Simulation summary

crystal & method & remark & phonon entropy Sph (T = 300 K) [k_B per atom] & vibrational zero-point energy [meV per atom] \\
\hline
amorphous Al79Y21 oxide & r²SCAN+rVV10 & a learned potential made the glass & 1.79 & 84.7 \\